DFT results

According to DFT (r2SCAN), Co2 Ni1 Se5 Zn2 (P-4m2, no. 115) has a unit cell volume of 430.6 Å³, a number of atoms in the cell of 20 and a volume per atom of 21.53 Å³.
At the SG4 level, InGa4Sb5 (R3m) shows a unit-cell volume (hexagonal axes) of 887.7 Å³ and a number of formula units Z of 3.